DFT results

Q: What does r2SCAN with the coupling to phonons give for PdZnAs [F-43m]?
A: The Sommerfeld coefficient γ in r2SCAN is 6.56 mJ/(mol K²).

Task: estimate the r2SCAN result for Cu2SnP [Pmmn].
Answer: reflectance (450 nm) 67 %, reflectance (550 nm) 72 %, reflectance (633 nm) 75 % and reflectance (650 nm) 75 %

Task: estimate the r2SCAN+SOC result for monoclinic AgGeO(AsO4) [C2/c].
Answer: valence spin splitting 0.00 meV, valence spin splitting coefficient α 0.00 eV Å, conduction spin splitting 0.00 meV and conduction spin splitting coefficient α 0.00 eV Å

Q: What does r2SCAN with HSE06 band edges give for a N-for-S substitution in chalcopyrite CuGaS2 (remark: further charges may be stable)?
A: The zero phonon line (electron capture at charge 0) is 1.65 eV, the relaxation energy (electron capture at charge 0) is 0.15 eV, the mean phonon energy (electron capture at charge 0) is 35 meV, the lower bound on the Huang Rhys factor (electron capture at charge 0) is 4.4, the classical barrier to nonradiative capture (electron capture at charge 0) is 3.64 eV and the emission peak if radiative (electron capture at charge 0) is 1.50 eV.

Q: What does r2SCAN+rVV10 give for tetragonal RaTiO3(210) surface [P4mm]?
A: The surface ionization energy is 5.13 eV.

Q: What does r2SCAN+rVV10 give for a Bi4Ge3O12(100)/AlGa3N4(010) [wurtzite (11-20)] stack?
A: The work of separation is 1.51 J/m² and the shortest distance across is 1.79 Å.

Q: What does r2SCAN+U give for orthorhombic Co2TiO4 [Imma]?
A: The elastic constant (C11) is 251 GPa, the elastic constant (C12) is 98.9 GPa, the elastic constant (C13) is 149 GPa, the elastic constant (C22) is 332 GPa, the elastic constant (C23) is 137 GPa and the elastic constant (C33) is 226 GPa.

Task: estimate the r2SCAN result for Zr on Hf's site next to interstitial F in monoclinic HfO2 [P21/c] (remark: Zr_Hf–F_i can rearrange into a lower defect; F_i can rearrange into a lower defect).
Answer: binding energy (positive if they attract) (Zr_Hf(0) + F_i(-1) → Zr_Hf–F_i(-1)) 0.08 eV

Q: What does r2SCAN with HSE06 band edges give for an Al-for-Ge substitution in cubic Hf3GeO8 [P-43m]?
A: The zero phonon line (electron capture at charge 0) is 5.10 eV, the relaxation energy (electron capture at charge 0) is 1.16 eV, the mean phonon energy (electron capture at charge 0) is 50 meV, the lower bound on the Huang Rhys factor (electron capture at charge 0) is 23.3, the classical barrier to nonradiative capture (electron capture at charge 0) is 3.36 eV and the emission peak if radiative (electron capture at charge 0) is 3.94 eV.

Q: What does r2SCAN give for a neutral In vacancy (site 3 of 5) in In5Al3P8 [Cm] (32-atom cell)?
A: The mean outward shift of the defect site's first shell of neighbours is -0.013 Å and the largest shift of a host atom is 0.177 Å.

Q: What does r2SCAN+U give for GaV2O6 [Cm]?
A: The magnetisation is 0.10 T.

Q: What does HSE06 give for a N self-interstitial in monoclinic ordered Sc0.125Al0.875N [Cm]?
A: The transition level above valence band (-1/-3) is 4.75 eV and the transition level below conduction band (-1/-3) is 0.63 eV.

Task: estimate the r2SCAN result for monoclinic Y2Pd2In [C2/c].
Answer: mean Bader charge (Y) 1.64 e, mean Bader charge (Pd) -1.34 e and mean Bader charge (In) -0.60 e

Task: estimate the r2SCAN+rVV10 result for monoclinic C10H12FNO3 [P21].
Answer: distance to the next valence band 0.00 eV

Task: estimate the r2SCAN result for monoclinic MgCd5Te6(010) surface [Cm] (film thickness 6.9 Å).
Answer: surface energy 0.29 J/m2

Q: What does r2SCAN give for SrAuO2 [C2/m] (at 600 K)?
A: The cubic forces at classical thermal displacements percent of harmonic is 26, the four phonon percent of heat carrying phonons scattering is 15 and the tunnelling percent of conductivity is 8.